## CuFrAs in No. 12
r2SCAN meta-GGA results
volume of the unit cell (12 atoms): 391.0 Å³
volume per atom: 32.58 Å³

## AlLiNa2F6 in No. 225
DFT (PBE) results
volume of the conventional unit cell (Z = 4): 444.9 Å³

## AlRhPd2 in No. 123
r²SCAN+rVV10 results
unit cell volume: 56.34 Å³
number of atoms in the cell: 4

## CsSeO4 in No. 141
DFT (PBEsol) results
cell volume (24 atoms): 476.5 Å³

## Ta7N9 in No. 12
r2SCAN meta-GGA results
unit cell volume (32 atoms): 357.4 Å³
volume per atom: 11.17 Å³

## Os2NiO6 in No. 136
r²SCAN+U results
unit-cell volume: 192.4 Å³
number of atoms in the cell: 18

## B2 VRu in Pm-3m
DFT-LDA results
cell volume (2 atoms): 25.64 Å³

## Sn4PdAu3 in No. 164
DFT (PBEsol) results
unit cell volume (8 atoms): 173.2 Å³

## Al2PtIrMg4 in No. 187
r2SCAN meta-GGA results
cell volume V (Z = 1): 140.7 Å³
volume per atom: 17.59 Å³

## MnKAs in No. 129
r2SCAN meta-GGA results
conventional cell volume (Z = 2): 148.3 Å³

## Al2SrB2O7 in No. 155
PBE+D3(BJ) results
cell volume (hexagonal axes, 36 atoms): 510.5 Å³

## Fe3Al in Fm-3m
DFT (PBE) results
volume of the conventional unit cell (Z = 4): 189.0 Å³
volume per atom: 11.81 Å³

## Ru6Zr5Mg in No. 71
r2SCAN meta-GGA results
volume of the unit cell (Z = 2): 405.6 Å³

## IrGe in No. 194
MS1 results
unit-cell volume: 63.42 Å³
number of atoms in the cell: 4

## GaPtY in No. 189
DFT (PBEsol) results
volume of the conventional unit cell: 171.8 Å³
number of atoms in the cell: 9

## Mg3ZnS3Se in Pmm2
PET-OMat-S (machine-learned potential) results
conventional cell volume: 185.8 Å³
number of formula units Z: 1
volume per atom: 23.23 Å³

## InGaN2 in No. 160
PET-OMat-S (machine-learned potential) results
volume of the conventional unit cell (hexagonal axes): 166.9 Å³
number of formula units Z: 3
volume per atom: 13.91 Å³

## Ga6In2Se7S in No. 8
r²SCAN+D3(BJ) results
cell volume V: 818.2 Å³
number of atoms in the cell: 32

## Ga2BaH in No. 156
r2SCAN meta-GGA results
volume of the unit cell: 86.28 Å³
number of atoms in the cell: 4
volume per atom: 21.57 Å³

## TcLaNa13KSi4O20 in No. 82
r2SCAN meta-GGA results
unit-cell volume (80 atoms): 1065 Å³

## GaI in Cmcm
r²SCAN+rVV10 results
cell volume: 277.7 Å³
number of formula units Z: 4

## Li4TiS4 in I-42m
r2SCAN meta-GGA results
volume of the unit cell (18 atoms): 369.5 Å³
volume per atom: 20.53 Å³

## 2H-tungsten(IV) telluride
rVV10 results
volume of the unit cell (6 atoms): 159.7 Å³

## Pd2PtRuSi4 in No. 6
PET-OMat-S (machine-learned potential) results
volume of the conventional unit cell (Z = 1): 118.4 Å³

## CoGeTeO6 in No. 113
r²SCAN+U results
unit cell volume: 189.4 Å³
number of atoms in the cell: 18

## NbCuO3 in No. 14
r2SCAN meta-GGA results
unit cell volume (Z = 4): 221.4 Å³

## Gd3GaC in Pm-3m
MACE-MPA-0 (machine-learned potential) results
cell volume: 117.8 Å³
number of formula units Z: 1

## Sc3YO6 in No. 148
DFT (PBEsol) results
cell volume (hexagonal axes, Z = 3): 390.1 Å³

## BaZn3Al4 in P4/mmm
HSEsol results
unit cell volume: 159.9 Å³
number of formula units Z: 1
volume per atom: 19.99 Å³

## MoTaSe4 in No. 6
r²SCAN+D3(BJ) results
cell volume V (6 atoms): 126.5 Å³

## ZnHgS2 in P3m1
Stillinger-Weber (force field) results
conventional cell volume: 178.6 Å³
number of atoms in the cell: 8

## tin(IV) oxide in No. 227
r²SCAN+D3(BJ) results
volume of the unit cell: 678.6 Å³
number of formula units Z: 8